{"compound": "Ba3Bi2ScO9", "space_group": "P-3m1", "method": "DFT (r2SCAN)", "volume [Å3/atom]": 15.4}
{"compound": "trigonal Pb2CdHgSe4", "space_group": "P3m1", "method": "DFT (r2SCAN)", "effective mass of electrons [m_e]": 0.14}
{"compound": "monoclinic RbTi4O8", "space_group": "Cm", "method": "hybrid DFT (HSE06)", "max. abs. magnetic moment per Ti atom (within atomic spheres) [Bohr magnetons]": 0.62}
{"compound": "tetragonal Ti2CrPt", "space_group": "P4/mmm", "method": "DFT (r2SCAN)", "mean Ti Bader volume [Å3]": 10.2, "mean Cr Bader volume [Å3]": 16.2, "mean Pt Bader volume [Å3]": 22.3}
{"compound": "tetragonal CaZnIn5", "space_group": "P4/mmm", "method": "DFT (r2SCAN)", "PDOS(E_F) of calcium 3d orbitals per eV per atom of Ca": 0.31, "PDOS(E_F) of zinc 3d orbitals per eV per atom of Zn": 0.014, "PDOS(E_F) of indium 5s orbitals per eV per atom of In": 0.10, "PDOS(E_F) of indium 5p orbitals per eV per atom of In": 0.29}
{"compound": "polar orthorhombic HfO2", "space_group": "Pca21", "system": "complex of Sr on the Hf site and F on the O site", "method": "DFT (r2SCAN)", "remark": "the host may rearrange around F_O–Sr_Hf(+2); the host may rearrange around F_O–Sr_Hf(+1)", "(2+/+) charge transition level above the VBM [eV]": -0.13}
{"compound": "rhombohedral Cu3VSeS3", "space_group": "R3m", "system": "at a temperature of 300 K", "method": "DFT (r2SCAN)", "lattice thermal conductivity along the a axis within a single 100 nm grain [W/m·K]": 4.0, "κ_L along b in a single 100 nm grain [W/m·K]": 4.0, "intragranular κ_lat along the c axis (grain size 100 nm) [W/m·K]": 4.0}
{"compound": "Ti4CN", "space_group": "P21/c", "method": "r2SCAN+rVV10", "bulk elastic modulus [GPa]": 208}
{"compound": "rhombohedral Ba2Sr(AsO4)2", "space_group": "R-3m", "method": "DFT (r2SCAN)", "bulk elastic modulus [GPa]": 81}
{"compound": "monoclinic Zr2PdSb", "space_group": "P21/m", "method": "DFT (r2SCAN)", "real relative permittivity (n² − k²) at 633 nm": 4.6, "ε_2 at 633 nm": 15}
{"compound": "La6CrSn2S14", "space_group": "P1", "method": "DFT (r2SCAN)", "absolute local spin moment on Cr including SOC [Bohr magnetons]": 3.38}
{"compound": "tetragonal La2PdPt3Zn4", "space_group": "P-4m2", "method": "DFT (r2SCAN)", "optical reflectivity R at 450 nm [%]": 47, "optical reflectivity R at 550 nm [%]": 47, "optical reflectivity R at 633 nm [%]": 58, "optical reflectivity R at 650 nm [%]": 60}